ZrCdTl2Se4 (space group I-42m, no. 121); r2SCAN+rVV10; density 6.92 g/cm³; energy above competing phases 77 meV/atom; cohesive energy 3.75 eV/atom
Ti2AgZn (space group P4/mmm); optB86b-vdW; density 7.05 g/cm³; energy above competing phases 83 meV/atom; states at Fermi level 1.13 per eV per atom
CeCoIn5 (space group P4/mmm); DFT (PBE); density 7.87 g/cm³; energy above competing phases -6 meV/atom; cohesive energy 3.25 eV/atom; states at Fermi level 0.98 per eV per atom
ScNb2C2 (space group R-3m); DFT (r2SCAN); density 6.24 g/cm³; cohesive energy 7.08 eV/atom; states at Fermi level 0.54 per eV per atom
SnRuSc (space group P-62m, no. 189); DFT (r2SCAN); density 7.90 g/cm³; energy above competing phases 13 meV/atom; cohesive energy 5.10 eV/atom; states at Fermi level 0.56 per eV per atom
hexagonal Y2O2S; DFT (PBEsol); density 5.016 g/cm³; mean distance to the nearest neighbour 2.367 Å; lattice constant a 3.761 Å; lattice constant c 6.535 Å; mean distance from the Y site to its 4 nearest neighbours 2.253 Å; vs experimental value: density = 4.86 g/cm³ (trigonal, 293 K), a = 3.78, c = 6.563 Å (hexagonal La2O3 type)
SnAuLa (space group F-43m, no. 216); DFT (r2SCAN); density 8.93 g/cm³; cohesive energy 4.49 eV/atom
EuNaPS4 (space group Ama2, no. 40); DFT (r2SCAN); density 3.40 g/cm³; energy above competing phases -6 meV/atom; cohesive energy 3.91 eV/atom
MgBe2H6 (space group C2); DFT (r2SCAN); density 0.95 g/cm³; energy above competing phases 24 meV/atom; cohesive energy 2.72 eV/atom
TeCl2F2 (space group P-3); r2SCAN+D4; density 3.28 g/cm³; energy above competing phases 86 meV/atom
GaCo3 (space group Pm-3m, no. 221); DFT (r2SCAN); density 8.82 g/cm³; energy above competing phases 104 meV/atom; cohesive energy 4.25 eV/atom; states at Fermi level 1.11 per eV per atom
Cs3Ge3BrCl8 (space group Cm, no. 8); r2SCAN+rVV10; density 3.47 g/cm³; cohesive energy 3.32 eV/atom
BaLu2O4 (space group P2/c); DFT (r2SCAN); density 7.50 g/cm³; cohesive energy 6.66 eV/atom
hexagonal close-packed Ca, initial space group Cmcm; DFT (PBEsol); density 1.633 g/cm³; mean distance to the nearest neighbour 3.849 Å; lattice constant a 3.849 Å; lattice constant c 6.354 Å; shortest distance from Ca to another atom 3.849 Å; vs experimental value: a = 3.99 Å (hcp, Mg type); Ca (fc cubic, Fm-3m): density = 1.55 g/cm³ (293 K)
spinel VCo2O4; r2SCAN+rVV10; density 5.46 g/cm³; energy above competing phases 52 meV/atom; cohesive energy 5.57 eV/atom; states at Fermi level 0.10 per eV per atom
FeLaI3Cl3 (space group R3, no. 146); r2SCAN+rVV10; density 4.21 g/cm³; energy above competing phases 144 meV/atom; cohesive energy 3.61 eV/atom
BiCdNa (space group Pnma, no. 62); r2SCAN+rVV10; density 6.78 g/cm³; energy above competing phases 14 meV/atom; cohesive energy 1.99 eV/atom; states at Fermi level 0.03 per eV per atom
BPO4 (space group Pc, no. 7); DFT (r2SCAN); density 2.82 g/cm³; energy above competing phases 7 meV/atom; cohesive energy 5.96 eV/atom; vs experimental value: BPO4 (high-cristobalite type, I-4): density = 2.76 g/cm³ (flotation)
VO (space group Pmmn, no. 59); r2SCAN+U; density 5.55 g/cm³; energy above competing phases -13 meV/atom; vs experimental value: VO (cubic, defect NaCl type, Fm-3m): density = 5.76 g/cm³
Ti2H3 (space group Pn-3m, no. 224); DFT (PBE); density 3.91 g/cm³; energy above competing phases 11 meV/atom; cohesive energy 3.91 eV/atom; states at Fermi level 0.77 per eV per atom
Pd5ZnSe (space group P4/mmm); DFT (r2SCAN); density 10.26 g/cm³; energy above competing phases -15 meV/atom; cohesive energy 3.84 eV/atom; states at Fermi level 0.26 per eV per atom
double perovskite TaCrSr2O6; r2SCAN+U; density 6.81 g/cm³; energy above competing phases -61 meV/atom
AuLaSe2 (space group P2/c, no. 13); DFT (PBEsol); density 7.71 g/cm³; states at Fermi level 0.11 per eV per atom
CuCsF6 (space group Pnnm, no. 58); DFT (r2SCAN); density 3.80 g/cm³; energy above competing phases 22 meV/atom; cohesive energy 2.89 eV/atom